DFT results

Compound	Symmetry	Theory	Result
Ta2BSb	Cmcm, orthorhombic	DFT (r2SCAN)	unit cell volume 253.9 Å³; number of formula units Z 4; volume per atom 15.87 Å³
HfN	P63/mmc	MS-PBEl	conventional cell volume (4 atoms) 46.06 Å³
Er2CdS4	Fd-3m, cubic	optB86b-vdW	unit-cell volume (Z = 8) 1378 Å³
BaSnO2	Pmmn, orthorhombic	r²SCAN+D3(BJ)	conventional cell volume 190.4 Å³; number of atoms in the cell 8
Cd4Ta2O9	P21/c, monoclinic	DFT (r2SCAN)	volume of the unit cell 741.6 Å³; number of atoms in the cell 60
Cu2PbTe3	Imm2, orthorhombic	DFT (r2SCAN)	unit cell volume (12 atoms) 357.4 Å³
BaSrPbV2O8	R3m, rhombohedral	PET-MAD-S 1.6+D3(BJ) (machine-learned potential)	cell volume (hexagonal axes) 577.8 Å³; number of formula units Z 3
Sr2SnS4	Ama2, orthorhombic	PET-OMAD-S (machine-learned potential)	unit-cell volume (Z = 4) 733.1 Å³
Na2PdSb	F-43m, cubic	DFT (r2SCAN)	unit cell volume 319.5 Å³; number of formula units Z 4; volume per atom 19.97 Å³
Pt3Ni3Si2	Pmmm, orthorhombic	PET-OMat-S (machine-learned potential)	volume of the unit cell (8 atoms) 103.2 Å³
Sr2RuGa	R3m, rhombohedral	MS-PBEl	volume of the unit cell (hexagonal axes, Z = 3) 401.1 Å³; volume per atom 33.43 Å³
SnCd3SeTe3	R3m, rhombohedral	DFT (r2SCAN)	cell volume V (hexagonal axes, Z = 3) 866.2 Å³